First-principles data

Q: What does MGGAC give for As4Se2S3 in C2/c (-2.4% uniaxial strain along [100]) (remark: doubtful)?
A: The extinction coefficient at 589 nm is 0.359.